r²SCAN run on monoclinic Ti2Mo2C3 (space group C2/m, no. 12) finished: reflectance at 450 nm = 47 %, reflectance at 550 nm = 54 %, reflectance at 633 nm = 56 %, reflectance at 650 nm = 57 %